Calculated properties

- Cs2RbTlF4 (P2/m, no. 10): hybrid DFT (HSE06) theoretical least direct gap 5.57 eV, theoretical band gap with spin-orbit coupling 5.07 eV, theoretical least direct gap with spin-orbit coupling 5.21 eV
- Ba5Y2Al2ZrO13 (P63/mmc, no. 194): DFT (r2SCAN) mean Bader basin volume (Ba) 25.6 Å³, mean Bader basin volume (Y) 11.8 Å³, mean Bader basin volume (Al) 3.5 Å³, mean Bader basin volume (Zr) 9.7 Å³, mean Bader basin volume (O) 16.3 Å³
- Ba2CeAg2Se5 (C2/m): r2SCAN+rVV10 distance to the next valence band 0.10 eV
- Tl5NpSe4 (C2/m, no. 12): r2SCAN+rVV10 formation energy -0.8 eV/atom